[phonons alone in PBEsol, with the spins held in order, at 300 K] GdFeNi in Imma: phonon contribution to the electrical resistivity at 300 K = 43.55 uOhm cm, electron mean free path due to electron-phonon scattering at 300 K = 9.2 nm
[phonons alone in r²SCAN, at 300 K] CaCu2Si in P63/mmc, spin-orbit: if heavy: phonon contribution to the electrical resistivity at 300 K = 12.35 uOhm cm, electron MFP at 300 K (r²SCAN, incl. SOC correction if any) = 11.7 nm